formula & space group & system & functional & remark & result \\
\hline
PbTb2Te4 & Pnma & (101) surface & r2SCAN+rVV10 & - & E_surf 0.6 J m-2 \\
calcium tantalum oxide (CaTa₂O₆) & P4₂/mnm, no. 136 & for T = 300 K & r²SCAN & - & isochoric heat capacity Cv 2.52 MJ/(m³ K); cubic anharmonic force as a percentage of the harmonic force at classical thermal displacements 14 \\
NaO₅PTe & P1̄, no. 2 & - & r2SCAN shifted to the HSE06 gap & - & RI (long-wavelength limit) 1.82; high-frequency dielectric constant 3.31; refractive index n (λ = 589 nm) 1.85; optical birefringence (λ → ∞) 0.152; optical birefringence at 589 nm 0.169; Abbe number (νd) 34 \\
BaMg2Sb2 & P-3m1 & - & phonons at Γ and the response to a field (r2SCAN+rVV10) & - & ε_static as supplied to AMSET 14.3; effective polar-mode energy Epo 21 meV \\
H₃NO₆Sr₂ & P6̄2m, no. 189 & - & r²SCAN & - & energy above hull (E_hull) 0.0 meV atom⁻¹; energy of cohesion 4.40 eV per atom; density 3.57 g/cm^3 \\
CNTi₂ & P4/mmm, no. 123 & - & r²SCAN & - & compressive thermal stress along a per unit temperature rise in a fixed cell at 300 K 5.7 MPa/K; compressive thermal stress along b per unit temperature rise in a fixed cell at 300 K 5.7 MPa/K; c-axis thermal pressure coefficient at 300 K 5.5 MPa/K \\
SiSe2 & Ibam & -0.75% uniaxial strain along [100] & rev-vdW-DF2 & doubtful: it relaxed to a cell whose proportions differ from the given one's by over 8% & hole effective mass (harmonic mean over directions) 1.210 m₀; strain energy 0.053 meV atom⁻¹; σ_uniaxial (tensile > 0) -0.053 GPa \\
Fr2NaRuF6 & Fm-3m & 99Ru Mössbauer spectrum & r²SCAN & - & chemical isomer shift of Ru relative to ruthenium metal -0.78 mm/s; Mössbauer quadrupole coupling of ruthenium -1.82 mm/s; EFG Vzz (Ru) -23.5 ×10²¹ V/m²; EFG asymmetry (Ru) 0.00 \\
rubidium gold selenide (RbAu₃Se₂) & P3̄m1, no. 164 & mobile holes (h⁺) & HSE06 + spin-orbit coupling & - & Seebeck coefficient α for a doping density of 1e+18/cm³ at 900 K 619 μV/K; Seebeck coefficient α for a doping density of 1e+19/cm³ at 900 K 422 μV/K; Seebeck coefficient α for a doping density of 1e+20/cm³ at 900 K 235 μV/K; Seebeck coefficient α for a doping density of 1e+21/cm³ at 900 K 88 μV/K \\
intermetallic FeRh₆Pt & P4/mmm, no. 123 & - & r²SCAN & - & logarithmic volume derivative of the magnetic moment 0.50; bulk modulus B 261 GPa \\
intermetallic La₆NiIr₃ & P2₁/m, no. 11 & - & r²SCAN & - & calculated Eg^SOC 0.00 eV \\
C₂InLiN₄ & Pbcn, no. 60 & - & r²SCAN & - & stiffness matrix element C11 304 GPa; stiffness matrix element C12 51.4 GPa; stiffness matrix element C13 43.1 GPa; stiffness matrix element C22 82.8 GPa; stiffness matrix element C23 35.4 GPa; stiffness matrix element C33 98.7 GPa \\
AsBi₂Ca₆P & P2₁/c, no. 14 & C_Bi center & r2SCAN+rVV10 with HSE06 band edges & - & triple donor level (2+/3+) above Ev 0.02 eV; triple donor level (2+/3+) below Ec 1.35 eV; acceptor level (1−/0) above Ev 0.78 eV; acceptor level (1−/0) below Ec 0.59 eV \\
intermetallic V₄Ni₅ & I4/mmm, no. 139 & - & r²SCAN & - & L* (CIELAB colour) 84; CIELAB a* -1; CIE b* 1; CIE 1976 a,b chroma 2 \\
Ag2HfSn & P4/mmm & - & r²SCAN & - & EFG Vzz (Ag) 4.27 ×10²¹ V/m²; EFG asymmetry (Ag) 0.25; EFG Vzz (Hf) 5.83 ×10²¹ V/m²; EFG asymmetry (Hf) 0.00; abs(CQ) for Hf 475 MHz; highest Hf NQR frequency 102 MHz \\
intermetallic Sr₂Pd₅Ag₁₂ & R3̄m, no. 166 & - & r²SCAN & - & unscreened Drude ħω_p 4.52 eV; lowest principal unscreened plasma frequency 4.14 eV; position of the lowest plasmon resonance 6.82 eV; plasmonic quality factor −ε1/ε2 at 633 nm 0.68; solar absorptance of an opaque sample 34 %; visible light transmittance of a 10 nm film 39 % \\